Q: What does r2SCAN give for orthorhombic Au5 Ba2 Ga3 in Ibam, No. 72?
A: The energy above the convex hull is 12 meV/atom, the E_coh is 3.59 eV atom⁻¹, the DOS at the Fermi level is 0.50 per eV per atom, the bare Sommerfeld coefficient is 11.8 mJ/(mol K²), the crystallographic density D_x is 10.49 g/cm3 and the spin-orbit-corrected formation energy per atom is -0.626 eV atom⁻¹.

Q: What does r2SCAN give for monoclinic Ca1 Cu1 Zn11 in C2/m, No. 12?
A: The energy above the convex hull is 43 meV/atom, the E_coh is 1.87 eV atom⁻¹, the DOS at the Fermi level is 0.33 per eV per atom, the bare Sommerfeld coefficient is 10.3 mJ/(mol K²) and the crystallographic density D_x is 6.97 g/cm3.

Q: What does r2SCAN give for orthorhombic Cu1 Ir1 Ni1 S4 in Imma, No. 74?
A: The energy above the convex hull is 0.0 meV/atom, the E_coh is 4.41 eV atom⁻¹, the DOS at the Fermi level is 0.29 per eV per atom, the bare Sommerfeld coefficient is 4.76 mJ/(mol K²), the crystallographic density D_x is 6.43 g/cm3 and the spin-orbit-corrected formation energy per atom is -0.480 eV atom⁻¹.

Q: What does r2SCAN give for Ba2Pd3CuSb4 in P-4m2?
A: The energy above the convex hull is 6 meV/atom, the E_coh is 3.83 eV atom⁻¹, the DOS at the Fermi level is 0.49 per eV per atom, the bare Sommerfeld coefficient is 11.4 mJ/(mol K²), the crystallographic density D_x is 7.79 g/cm3 and the spin-orbit-corrected formation energy per atom is -0.786 eV atom⁻¹.

Q: What does r2SCAN give for LaPt2InSi in P4/nmm?
A: The energy above the convex hull is 0.0 meV/atom, the E_coh is 5.57 eV atom⁻¹, the DOS at the Fermi level is 0.60 per eV per atom, the bare Sommerfeld coefficient is 7.10 mJ/(mol K²), the crystallographic density D_x is 11.01 g/cm3 and the spin-orbit-corrected formation energy per atom is -1.080 eV atom⁻¹.

Q: What does r2SCAN give for tetragonal Al7 La2 Mg1 in P-4m2, No. 115?
A: The energy above the convex hull is 18 meV/atom, the E_coh is 3.84 eV atom⁻¹, the DOS at the Fermi level is 0.58 per eV per atom, the bare Sommerfeld coefficient is 13.6 mJ/(mol K²) and the crystallographic density D_x is 3.73 g/cm3.

Q: What does r2SCAN give for tetragonal Ag2 Ca4 N1 in I41/amd, No. 141?
A: The energy above the convex hull is 47 meV/atom, the E_coh is 3.21 eV atom⁻¹, the DOS at the Fermi level is 0.59 per eV per atom, the bare Sommerfeld coefficient is 9.73 mJ/(mol K²) and the crystallographic density D_x is 3.89 g/cm3.

Task: estimate the r2SCAN result for SrMgAg2 in R-3m.
Answer: energy above the convex hull 15 meV/atom, E_coh 2.55 eV atom⁻¹, DOS at the Fermi level 0.45 per eV per atom, bare Sommerfeld coefficient 4.24 mJ/(mol K²) and crystallographic density D_x 5.19 g/cm3